Simulation summary

## monoclinic K4CuAuSb2 (No. 12)
r²SCAN+rVV10 results
EFG V_zz (K): -0.81 ×10²¹ V/m²
K quadrupolar asymmetry parameter η_Q: 0.10
magnitude of C_Q(K): 1.18 MHz
K NQR frequency ν_NQR (highest line): 0.593 MHz
EFG V_zz (Cu): -7.78 ×10²¹ V/m²
Cu quadrupolar asymmetry parameter η_Q: 0.04

## NaSr2Cd2Sb3 (Pnma)
r²SCAN+rVV10 results
EFG V_zz (Na): 0.67 ×10²¹ V/m²
Na quadrupolar asymmetry parameter η_Q: 0.16
magnitude of C_Q(Na): 1.68 MHz
Na NQR frequency ν_NQR (highest line): 0.846 MHz

## monoclinic C16H18BrNO4 (No. 4)
r²SCAN+rVV10 results
EFG V_zz (N): -2.77 ×10²¹ V/m²
N quadrupolar asymmetry parameter η_Q: 0.09
magnitude of C_Q(N): 1.37 MHz
N NQR frequency ν_NQR (highest line): 1.06 MHz
EFG V_zz (Br): 72.0 ×10²¹ V/m²
Br quadrupolar asymmetry parameter η_Q: 0.08

## orthorhombic CsDy2Ag3Te5 (No. 63)
r²SCAN+rVV10 results
EFG V_zz (Cs): 4.08 ×10²¹ V/m²
Cs quadrupolar asymmetry parameter η_Q: 0.32
magnitude of C_Q(Cs): 0.338 MHz
Cs NQR frequency ν_NQR (highest line): 0.072 MHz

## monoclinic C10H11CrNO2 (No. 11)
r²SCAN+rVV10 results
EFG V_zz (N): -7.50 ×10²¹ V/m²
N quadrupolar asymmetry parameter η_Q: 0.23
magnitude of C_Q(N): 3.71 MHz
N NQR frequency ν_NQR (highest line): 2.99 MHz
EFG V_zz (Cr): -2.91 ×10²¹ V/m²
Cr quadrupolar asymmetry parameter η_Q: 0.46

## BaCrSe3 (C2221)
r²SCAN+rVV10 results
EFG V_zz (Ba): -8.28 ×10²¹ V/m²
Ba quadrupolar asymmetry parameter η_Q: 0.53
magnitude of C_Q(Ba): 47.3 MHz
Ba NQR frequency ν_NQR (highest line): 24.7 MHz
EFG V_zz (Cr): 2.17 ×10²¹ V/m²
Cr quadrupolar asymmetry parameter η_Q: 0.56

## rhombohedral Zr2Zn16Ga (No. 160)
DFT-r2SCAN results
EFG V_zz (Ga): -7.23 ×10²¹ V/m²
Ga quadrupolar asymmetry parameter η_Q: 0.00
magnitude of C_Q(Ga): 29.9 MHz
Ga NQR frequency ν_NQR (highest line): 14.9 MHz

## tetragonal Sr2Pt4In3Bi (No. 115)
DFT-r2SCAN results
EFG V_zz (Sr): -1.00 ×10²¹ V/m²
Sr quadrupolar asymmetry parameter η_Q: 0.20
magnitude of C_Q(Sr): 7.34 MHz
Sr NQR frequency ν_NQR (highest line): 1.22 MHz
EFG V_zz (Bi): -20.7 ×10²¹ V/m²
Bi quadrupolar asymmetry parameter η_Q: 0.00